Computed values

formula; space group; theory; n_i at 300 K [cm^-3]; n_i at 600 K [cm^-3]; n_i at 900 K [cm^-3]
Al2 Si2 Sr3; Immm; HSE06+SOC; 2.2e+21; 2.1e+21; 2.1e+21